Calculated properties

Within SevenNet-0 (machine-learned potential), the Mo-Fe-Ir compound MoFeIr$_2$ (Pmmm) (remark: not the ground state) is found to have a unit-cell volume (4 atoms) of 56.80 Å³.

Within r²SCAN+rVV10, PtSn3Se4S4 (P-3m1) is found to have a unit-cell volume (Z = 2) of 565.4 Å³ and a volume per atom of 23.56 Å³.

BiCd2O2(AsO4) (Cmc21) was studied in DFT-r2SCAN, where its unit-cell volume equals 566.4 Å³, its number of atoms in the cell equals 40 and its volume per atom equals 14.16 Å³.

Within DFT-PBEsol, potassium lanthanum titanium oxide (KLaTi$_2$O$_6$) (Pmm2) is found to have a unit-cell volume (10 atoms) of 117.9 Å³.